{"formula": "C12H10Cl2HgN2O4", "sg": "P-1", "case": "holes", "xc": "HSE06+SOC", "(S²σ/τ)_max at T = 300 K [×10¹⁰ W/(m K² s)]": 9.3, "(S²σ/τ)_max at T = 600 K [×10¹⁰ W/(m K² s)]": 12, "(S²σ/τ)_max at T = 900 K [×10¹⁰ W/(m K² s)]": 13}
{"formula": "Ag2SeO4", "sg": "Fddd", "case": "electrons", "xc": "HSE06+SOC", "(S²σ/τ)_max at T = 300 K [×10¹⁰ W/(m K² s)]": 2.5, "(S²σ/τ)_max at T = 600 K [×10¹⁰ W/(m K² s)]": 7.1, "(S²σ/τ)_max at T = 900 K [×10¹⁰ W/(m K² s)]": 13}